orthorhombic YCu3Ga2 (Cmmm) | r2SCAN | states at the Fermi level: 0.34 per eV per atom
LaCe2Cu2Al7 (R-3m) | r2SCAN | states at the Fermi level: 0.62 per eV per atom
hexagonal Mg3Pd2AuGa3 (P-62m) | r2SCAN | states at the Fermi level: 0.29 per eV per atom
rhombohedral Ca5Y3S8 (R-3m) | r2SCAN | states at the Fermi level: 0.31 per eV per atom